Simulation summary

MnFeO₃ in Ibca, #73; r2SCAN+U (remark: the magnetic order is undecided); net moment: 0.00 μB/formula unit
Cu₂AsF in P2₁, #4; r2SCAN+rVV10; net moment: 0.00 μB/formula unit